DFT results

[r²SCAN with HSE06 band edges] O8P2SrZr (space group P-1, No. 2), antisite strontium on the zirconium sublattice (remark: further charges may be stable): unpaired electron number in the q = -1 state = 1, unpaired electron number in the q = -2 state = 0.00
[r²SCAN with HSE06 band edges] Ga3N3OZn (space group P1, No. 1), antisite nitrogen on the oxygen sublattice, Wyckoff position 1a (0.16, 0.83, 0.45) (remark: further charges may be stable): unpaired electron number in the q = 0 state = 1, unpaired electron number in the q = -1 state = 0.00
[r²SCAN with HSE06 band edges] Cd2Na14O9 (space group P-3, No. 147), carbon-on-oxygen substitution, 6g site at (0.04, 0.69, 0.66) (remark: further charges may be stable): unpaired electron number in the q = +4 state = 0.00, unpaired electron number in the q = +2 state = 0.00, unpaired electron number in the q = +1 state = 1, unpaired electron number in the q = 0 state = 2
[r²SCAN+rVV10 with HSE06 band edges] Cs2RbInP2 (space group Ibam), Mg on In's site (remark: further charges may be stable): unpaired electron number in the q = 0 state = 1, unpaired electron number in the q = -1 state = 0.00
[r²SCAN with HSE06 band edges] columbite-type magnesium metavanadate (space group Pbcn, No. 60), nitrogen-on-oxygen substitution, Wyckoff position 8d at (0.25, 0.36, 0.4) (remark: further charges may be stable): unpaired electron number in the q = +3 state = 0.00, unpaired electron number in the q = +2 state = 1, unpaired electron number in the q = +1 state = 0.00, unpaired electron number in the q = -1 state = 0.00
[r²SCAN with HSE06 band edges] As26Ga27N (space group P1, No. 1), nitrogen self-interstitial: unpaired electron number in the q = +1 state = 2, unpaired electron number in the q = 0 state = 1, unpaired electron number in the q = -1 state = 0.00
[r²SCAN with HSE06 band edges] AgK2O9Sb3 (space group Pn-3, No. 201), potassium vacancy defect (remark: further charges may be stable): unpaired electron number in the q = 0 state = 1, unpaired electron number in the q = -1 state = 0.00
[r²SCAN+rVV10 with HSE06 band edges] Mg2TeSe (space group Cm), Te vacancy, site 2a at 0.67 0 0.53 (remark: further charges may be stable): unpaired electron number in the q = +2 state = 0.00, unpaired electron number in the q = 0 state = 0.00, unpaired electron number in the q = -1 state = 1